Q: What does r2SCAN+rVV10 give for VS3 [P21/m]?
A: The volume of the conventional unit cell (Z = 2) is 142.5 Å³.